Simulation summary

Q: What does r2SCAN meta-GGA give for Sr3MoO6 (space group R-3)?
A: The conventional cell volume (hexagonal axes, Z = 6) is 955.8 Å³.

Q: What does r2SCAN+rVV10 give for Cu(SO2)4(AsF6)2 (space group P2_1/c)?
A: The conventional cell volume (Z = 2) is 787.3 Å³ and the volume per atom is 14.58 Å³.

Q: What does EAM (force field) give for Pd5Au (space group P4/mmm)?
A: The conventional cell volume (Z = 1) is 90.59 Å³.

Q: What does DFT (PBEsol) give for GeSi2C2Sn (space group P3m1)?
A: The conventional cell volume is 92.13 Å³ and the number of atoms in the cell is 6.

Q: What does optB88-vdW give for rock-salt EuS (space group Fm-3m)?
A: The conventional cell volume is 198.2 Å³ and the number of formula units Z is 4.

Q: What does r2SCAN+rVV10 give for KNa3Mg2Si2S8 (space group P222)?
A: The conventional cell volume is 330.2 Å³ and the number of formula units Z is 1.

Q: What does BEEF-vdW give for BaCaAsF (space group P4/nmm)?
A: The conventional cell volume (8 atoms) is 223.1 Å³ and the volume per atom is 27.89 Å³.

Q: What does r2SCAN+D3(BJ) give for ZrSHBr (space group R3m)?
A: The conventional cell volume (hexagonal axes, 12 atoms) is 215.5 Å³.

Q: What does r2SCAN meta-GGA give for Mg11Ga18S36 (space group P1)?
A: The conventional cell volume is 1516 Å³ and the number of atoms in the cell is 65.

Task: estimate the r2SCAN meta-GGA result for LaYCu2Hf4N8 (space group Amm2).
Answer: conventional cell volume (Z = 2) 394.8 Å³

Task: estimate the DFT (PBE) result for InAlO3 (space group Cc).
Answer: conventional cell volume 309.5 Å³ and number of formula units Z 4

Q: What does DFT-LDA give for AgHgPS3 (space group Cc)?
A: The conventional cell volume is 485.9 Å³ and the number of formula units Z is 4.

Q: What does r2SCAN meta-GGA give for Y4Rh7Sb6 (space group Im-3m)?
A: The conventional cell volume is 669.1 Å³ and the number of formula units Z is 2.

Q: What does SevenNet-0 (machine-learned potential) give for CaSWO6 (space group P3)?
A: The conventional cell volume is 129.7 Å³, the number of formula units Z is 1 and the volume per atom is 14.41 Å³.

Q: What does r2SCAN meta-GGA give for Na7Sn2I11 (space group C2/m)?
A: The conventional cell volume (Z = 2) is 1505 Å³.

Q: What does SevenNet-0 (machine-learned potential) give for TiNb7 (space group P2/m)?
A: The conventional cell volume is 144.9 Å³, the number of formula units Z is 1 and the volume per atom is 18.12 Å³.